r²SCAN run on Nb2V5Cu3 in P21/m finished: magnetic moment = 0.00 μB per formula unit
revPBE run on FeCoPtNi in Pmmm finished: total magnetic moment = 5.62 μB per formula unit
GGA-PBE run on LuNiAu12 in Fm-3c finished: total spin moment per formula unit = 0.00 μB
r²SCAN run on Rb3Ta(O2)4 in I-42m finished: total magnetic moment per formula unit = 0.00 μB
r²SCAN+U run on pyroxmangite (MnSiO3) finished: net magnetic moment = 0.00 μB/formula unit
r²SCAN+rVV10 run on Sr5Cu2F12 in C222 finished: total magnetic moment = 0.00 μB per formula unit
LDA run on VBrCl in P3m1 (remark: not the ground state) finished: total magnetic moment = 3.0 μB per formula unit
r²SCAN run on BaZn2Sn2 in I4/mmm finished: net moment m per formula unit = 0.00 μB